{"formula": "VRu2Rh8Ir", "sg": "I4/mmm", "xc": "r2SCAN", "E_form [eV per atom]": -0.16}
{"formula": "Mg3Sn3Zn2O8", "sg": "P4mm", "xc": "HSE06", "E_form [eV per atom]": -1.64}
{"formula": "orthorhombic CsMg₃ZnPAs₂", "sg": "Pmm2", "xc": "LDA", "E_form [eV per atom]": -0.60}
{"formula": "orthorhombic BiAlPAs", "sg": "Pmm2", "xc": "rVV10", "remark": "doubtful: it includes the strain energy of another functional's geometry", "E_form [eV per atom]": -0.04}